Computed values

GeBi4Te7 [P-3m1] was studied in rev-vdW-DF2, where its cell volume (12 atoms) equals 400.0 Å³ and its volume per atom equals 33.33 Å³.
HgPb [P63/mmc, no. 194] was studied in r2SCAN meta-GGA, where its cell volume (Z = 2) equals 112.7 Å³ and its volume per atom equals 28.17 Å³.
Within HISS+SOC, HgBiP [R3m, no. 160] (remark: doubtful: it relaxed to a cell whose proportions differ from the given one's by over 8%) is found to have a volume of the unit cell (hexagonal axes, 9 atoms) of 274.5 Å³.
NiCu [I41/amd, no. 141] was studied in DFT (PBE), where its conventional cell volume (8 atoms) equals 90.84 Å³ and its volume per atom equals 11.36 Å³.
La12Co5Bi [Immm, no. 71] was studied in r2SCAN meta-GGA, where its volume of the conventional unit cell equals 1043 Å³ and its number of formula units Z equals 2.
In4AlP5 [Imm2, no. 44] was studied in GFN1-xTB (tight binding), where its unit cell volume equals 506.3 Å³ and its number of formula units Z equals 2.
InTi4N5 [P-31m] was studied in r2SCAN meta-GGA, where its unit-cell volume (Z = 6) equals 677.4 Å³.
TaAu7 [Im-3m, no. 229] was studied in revPBE, where its volume of the conventional unit cell equals 293.3 Å³ and its number of formula units Z equals 2.
VWN2 [R-3m, no. 166] was studied in PET-OMat-S (machine-learned potential), where its cell volume (hexagonal axes, Z = 3) equals 115.3 Å³.
Within PET-OMat-S (machine-learned potential), Al2Cu [P-3m1, no. 164] is found to have a unit cell volume (3 atoms) of 43.96 Å³.
TiSi2C3 [P63mc, no. 186] was studied in DFT (PBEsol), where its cell volume V equals 134.0 Å³, its number of atoms in the cell equals 12 and its volume per atom equals 11.17 Å³.
Within DFT (PBEsol), InGa4P2Bi3 [Imm2] is found to have a unit-cell volume (Z = 2) of 546.9 Å³.